Calculations on SrRhPtSn2 (P4/nmm) with r2SCAN yield a field gradient Vzz (Sr) of 1.24 ×10²¹ V/m², a field gradient's asymmetry (Sr) of 0.00, a quadrupole coupling size (Sr) of 9.14 MHz and a highest NQR line (Sr) of 1.52 MHz.